First-principles data

DFT-PBEsol gives SrH2CaO2BrCl (Cm) (same cell size and shape as SrH2PbO2BrCl) a static permittivity of 11.9.
DFT-PBEsol predicts that Y4N2Br3Cl3 (Cm) has a static permittivity of 8.2.
DFT-PBEsol gives BaCa8As2P4 (P1) a static permittivity of 16.7.
r²SCAN and r²SCAN+rVV10 gives hexagonal LaBr3 (P63/m) a static permittivity of 9.3.
DFT (r2SCAN) gives CeHf3O8 (P1) a static permittivity of 28.1.
DFT-PBEsol gives MgGaAlSeS2Te (P1) (-0.8% (001) biaxial strain) a static permittivity of 9.3.
r²SCAN and r²SCAN+rVV10 predicts that BaAg2SnSe4 (I222) has a static permittivity of 12.5.
DFT (r2SCAN) gives CuZn2AlSe4 (I-42m) a static permittivity of 9.3.
r²SCAN and r²SCAN+rVV10 predicts that Cs3ZnCl5 (I4/mcm) has a static permittivity of 5.7.
DFT (r2SCAN) gives Li4P2S6 (P-3m1) a static permittivity of 10.6.
r²SCAN+U and HSE06 gives Cu3TiO4 (P2/m) a static permittivity of 24.9.
DFT (r2SCAN) gives Lu2Ge2O7 (C2/m) a static permittivity of 13.6.